{"compound": "ThB2", "space_group": "P6/mmm", "method": "r²SCAN", "unit-cell volume (Z = 1) [Å³]": 40.89}
{"compound": "AuPt5P", "space_group": "P4/mmm", "method": "r²SCAN", "unit-cell volume [Å³]": 109.4, "number of formula units Z": 1, "volume per atom [Å³]": 15.63}
{"compound": "YKS2", "space_group": "R-3m", "method": "GGA-PBE", "unit-cell volume (hexagonal axes, 12 atoms) [Å³]": 314.2}
{"compound": "NiHf2Si2", "space_group": "C2/m", "method": "r²SCAN", "unit-cell volume [Å³]": 309.2, "number of formula units Z": 4}